Formula, Space group, Theory, Splitting of the top two valence bands [eV]
Ta2O9Te2, "P2_1/c, #14", DFT (r2SCAN), 0.00
CaSrRb2F6, "P2_1/c, #14", DFT (r2SCAN), 0.00
RhK5O4F2, "Amm2, #38", DFT (r2SCAN), 0.01
Rb3(B12H12)Cl, R-3m, DFT (r2SCAN), 0.00